Calculated properties

1. Sr4IrGe in C2/c: r²SCAN mean Bader charge (Sr) 1.14 e, mean Bader charge (Ir) -2.15 e, mean Bader charge (Ge) -2.43 e
2. HfNiAl4 in Cmcm: r²SCAN mean Bader charge (Hf) 1.27 e, mean Bader charge (Ni) -3.87 e, mean Bader charge (Al) 0.65 e
3. Sc8Co2Sn in C2/m: r²SCAN mean Bader charge (Sc) 1.13 e, mean Bader charge (Co) -3.26 e, mean Bader charge (Sn) -2.52 e
4. LaY2Al in Amm2: r²SCAN mean Bader charge (La) 0.34 e, mean Bader charge (Y) 0.85 e, mean Bader charge (Al) -2.04 e
5. Ca4Cu3Ge in Pmm2: r²SCAN mean Bader charge (Ca) 1.32 e, mean Bader charge (Cu) -1.23 e, mean Bader charge (Ge) -1.58 e
6. Hf3Ni2Ru in P4/mmm: r²SCAN mean Bader charge (Hf) 1.46 e, mean Bader charge (Ni) -1.38 e, mean Bader charge (Ru) -1.63 e
7. Ba6CeO8 in Fm-3m: r²SCAN mean Bader charge (Ba) 1.51 e, mean Bader charge (Ce) 2.25 e, mean Bader charge (O) -1.42 e
8. Bi11Sb in Cm: r2SCAN+rVV10 mean Bader charge (Bi) 0.02 e, mean Bader charge (Sb) -0.17 e
9. BS in P-3m1: r2SCAN+rVV10 mean Bader charge (B) 1.12 e, mean Bader charge (S) -1.12 e
10. AsTe2 in P21: r2SCAN+rVV10 mean Bader charge (As) 0.13 e, mean Bader charge (Te) -0.06 e
11. K3CrH7 in Fmm2: r²SCAN mean Bader charge (K) 0.81 e, mean Bader charge (Cr) 1.26 e, mean Bader charge (H) -0.53 e
12. C12H24MnN10O10 in P-1: r2SCAN+rVV10 mean Bader charge (Mn) 1.61 e, mean Bader charge (C) 0.91 e, mean Bader charge (O) -1.27 e, mean Bader charge (N) -0.84 e, mean Bader charge (H) 0.36 e
13. CaLa2InN in P4/mmm: r2SCAN+rVV10 mean Bader charge (Ca) 1.32 e, mean Bader charge (La) 1.35 e, mean Bader charge (In) -2.13 e, mean Bader charge (N) -1.89 e
14. Pt2Ge3 in P21/m: r²SCAN mean Bader charge (Pt) -0.81 e, mean Bader charge (Ge) 0.54 e
15. TiCoAl in P6_3/mmc: r²SCAN mean Bader charge (Ti) 1.19 e, mean Bader charge (Co) -1.55 e, mean Bader charge (Al) 0.36 e
16. C2H8Cl3MnN in P2_1/c: r2SCAN+rVV10 mean Bader charge (N) -1.10 e, mean Bader charge (H) 0.18 e, mean Bader charge (Mn) 1.42 e, mean Bader charge (C) 0.26 e, mean Bader charge (Cl) -0.75 e
17. CaV2(HPO4)(PO4)2 in P2_1/c: r2SCAN+U mean Bader charge (Ca) 1.68 e, mean Bader charge (V) 2.07 e, mean Bader charge (H) 0.66 e, mean Bader charge (P) 3.89 e, mean Bader charge (O) -1.51 e
18. inverse spinel CuGa2O4 in Imma: r²SCAN mean Bader charge (Cu) 1.22 e, mean Bader charge (Ga) 1.97 e, mean Bader charge (O) -1.29 e
19. CsAgTe2 in C2/m: r2SCAN+rVV10 mean Bader charge (Cs) 0.77 e, mean Bader charge (Ag) 0.08 e, mean Bader charge (Te) -0.43 e
20. Mg3PtAu2Ga3 in P-62m: r²SCAN mean Bader charge (Mg) 1.62 e, mean Bader charge (Pt) -1.80 e, mean Bader charge (Au) -1.81 e, mean Bader charge (Ga) 0.19 e
21. CaAg2GeBr6 in C2/c: r2SCAN+rVV10 mean Bader charge (Ag) 0.49 e, mean Bader charge (Ca) 1.56 e, mean Bader charge (Ge) 1.01 e, mean Bader charge (Br) -0.59 e
22. CaSc4O6 in Cmcm: r²SCAN mean Bader charge (Ca) 1.56 e, mean Bader charge (Sc) 1.84 e, mean Bader charge (O) -1.49 e
23. BaCu4As3 in P4/mmm: r²SCAN mean Bader charge (Ba) 1.34 e, mean Bader charge (Cu) 0.22 e, mean Bader charge (As) -0.74 e
24. TiNi2Zn in P4/mmm: r²SCAN mean Bader charge (Ti) 1.42 e, mean Bader charge (Ni) -0.76 e, mean Bader charge (Zn) 0.09 e